- LiZnAs (P4/nmm): r2SCAN cell volume (6 atoms) 104.3 Å³